Calculated properties

Task: estimate the r2SCAN+D3(BJ) result for SbSeCl (R-3m).
Answer: conventional cell volume (hexagonal axes, Z = 6) 507.1 Å³

Q: What does r2SCAN+U give for NiMg11O12 (P4/mmm)?
A: The conventional cell volume is 445.4 Å³ and the number of atoms in the cell is 48.

Task: estimate the DFT (r2SCAN) result for Ir5NbZr6 (Cmmm).
Answer: volume of the unit cell 432.5 Å³, number of atoms in the cell 24 and volume per atom 18.02 Å³

Q: What does hybrid DFT (HSE06) give for Pd3CaGe (Imma) (remark: doubtful: it relaxed to a cell whose proportions differ from the given one's by over 8%)?
A: The unit-cell volume (Z = 4) is 388.5 Å³.

Q: What does PET-OMat-S (machine-learned potential) give for InAlRhIrFe2Hf2 (I2_12_12_1)?
A: The unit cell volume is 492.3 Å³ and the number of formula units Z is 4.

Q: What does PET-OMAD-S (machine-learned potential) give for AlGaIn2Sb4 (Cm)?
A: The unit cell volume (16 atoms) is 506.5 Å³.

Q: What does PET-MAD-S 1.6 (machine-learned potential) give for Bi2Ti4Sb5As (Amm2)?
A: The volume of the conventional unit cell is 527.8 Å³ and the number of atoms in the cell is 24.

Task: estimate the DFT (PBEsol) result for Al2Co (I4/mmm).
Answer: unit cell volume 75.35 Å³ and number of formula units Z 2

Q: What does DFT (PBEsol) give for Nb4CrMoB4 (P4/m)?
A: The unit cell volume is 116.1 Å³, the number of formula units Z is 1 and the volume per atom is 11.61 Å³.

Task: estimate the DFT-LDA result for PdAu (R-3m).
Answer: unit cell volume (hexagonal axes) 92.38 Å³ and number of formula units Z 3

Q: What does HSE06+D3 give for carbon dioxide phase I?
A: The volume of the conventional unit cell (Z = 4) is 181.7 Å³.

Q: What does HISS+SOC give for Cu3PtY2La2 (Pmm2)?
A: The unit-cell volume is 192.8 Å³ and the number of formula units Z is 1.

Q: What does DFT (PBEsol) give for PdFeLaSb2 (P4/nmm)?
A: The unit cell volume is 205.7 Å³ and the number of formula units Z is 2.

Task: estimate the DFT (PBE) result for AlGa2BP4 (Pm).
Answer: unit cell volume 146.8 Å³, number of formula units Z 1 and volume per atom 18.35 Å³

Task: estimate the r2SCAN+rVV10 result for cesium strontium chloride (CsSrCl3) (R-3).
Answer: volume of the unit cell (hexagonal axes, 30 atoms) 1138 Å³

Task: estimate the DFT (r2SCAN) result for Cu2Si (P-62m).
Answer: unit cell volume (Z = 3) 108.2 Å³

Q: What does HSE06+D3 give for SOF2 (Pmn21)?
A: The cell volume (8 atoms) is 138.2 Å³.

Q: What does DFT (r2SCAN) give for Cd6Y2O9 (P-31m)?
A: The cell volume is 236.6 Å³ and the number of atoms in the cell is 17.

Q: What does SevenNet-0 (machine-learned potential) give for In3Al2BP6 (Cm)?
A: The unit cell volume (Z = 2) is 515.8 Å³ and the volume per atom is 21.49 Å³.

Q: What does r2SCAN+rVV10 give for Sn2PdSrSi (I4mm)?
A: The cell volume is 231.6 Å³ and the number of formula units Z is 2.

Q: What does BEEF-vdW give for SrCaFeGeO6 (F-43m)?
A: The unit cell volume (Z = 4) is 458.5 Å³.

Q: What does DFT (PBEsol) give for Ru3TaC (Pm-3m)?
A: The conventional cell volume (Z = 1) is 64.35 Å³.

Q: What does DFT (PBEsol) give for MgZn2O3 (Cc)?
A: The volume of the conventional unit cell is 283.2 Å³ and the number of atoms in the cell is 24.

Task: estimate the DFT (r2SCAN) result for In2AuEu (Cmcm).
Answer: cell volume V 392.2 Å³, number of formula units Z 4 and volume per atom 24.51 Å³

Task: estimate the r2SCAN+rVV10 result for Ta2Ag3K3Se8 (C2/c).
Answer: cell volume (64 atoms) 1891 Å³ and volume per atom 29.54 Å³

Task: estimate the hybrid DFT (HSE06) result for In4N2PSb (P3m1).
Answer: cell volume (8 atoms) 175.2 Å³

Task: estimate the TM result for CoRbKF6 (F-43m) (remark: doubtful).
Answer: volume of the conventional unit cell 534.9 Å³, number of atoms in the cell 36 and volume per atom 14.86 Å³

Task: estimate the revTPSS result for Sn3Na (Pm-3m).
Answer: volume of the unit cell (4 atoms) 102.8 Å³

Q: What does DFT (r2SCAN) give for BaIn2Ge2As2 (R-3m)?
A: The volume of the conventional unit cell (hexagonal axes) is 591.1 Å³ and the number of formula units Z is 3.

Task: estimate the HSEsol result for hexagonal rubidium antimonide.
Answer: unit-cell volume 378.6 Å³ and number of atoms in the cell 8

Task: estimate the DFT (r2SCAN) result for lanthanum niobate (LaNbO4) (I4_1/a).
Answer: unit-cell volume 339.6 Å³, number of atoms in the cell 24 and volume per atom 14.15 Å³

Q: What does rSCAN give for MgZnMo2O8 (P2)?
A: The unit cell volume is 129.8 Å³ and the number of formula units Z is 1.